Simulation summary

According to DFT (r2SCAN), monoclinic RbKOHCl [P21/m] has a Vzz(Rb) of 2.83 ×10²¹ V/m², a ηQ(Rb) of 0.23, an abs(CQ) for Rb of 9.15 MHz, a highest pure quadrupole resonance frequency of rubidium of 4.61 MHz, a Vzz(K) of 1.93 ×10²¹ V/m² and a ηQ(K) of 0.80.